Calculated properties

- rhombohedral AsAtPb2 (space group R-3m, #166): r²SCAN+rVV10 CIE L* 80, a* (CIELAB colour) 1, colour coordinate b* -6, CIELAB chroma C* 6
- hexagonal Cs3H9Mn2 (space group P6_3/mmc, #194): r2SCAN meta-GGA avg. Bader charge (Cs) 0.81 e, avg. Bader charge (Mn) 1.14 e, avg. Bader charge (H) -0.52 e
- tetragonal Fe2InSi (space group P4/mmm, #123), on the lattice of Fe2AlSi: r2SCAN meta-GGA net magnetization 0.08 Bohr magnetons per atom
- tetragonal AsCuOPd (space group P4/nmm, #129): HSE06 hybrid DFT highest Cu on-site moment magnitude within atom-centered spheres 0.70 μB
- Ca24HgSn3O32 (space group Pm-3m): r²SCANh E_f -2.87 eV/atom
- hexagonal Ag4V3 (space group P6/mmm, #191): GGA-PBEsol room-temperature resistivity 42.3 μΩ·cm
- Ga4GeAs3 (space group P-43m): r2SCAN meta-GGA net magnetization 0.00 Bohr magnetons per atom
- Sc3CuNi2 (space group P4/mmm): MACE-MPA-0 (machine-learned potential) (remark: without LO-TO splitting) maximum zone-center phonon frequency (no LO-TO splitting) 203 cm⁻¹